{"formula": "Ti2SbTe", "sg": "No. 187", "xc": "PBEsol", "formation energy per atom [eV/atom]": -0.6}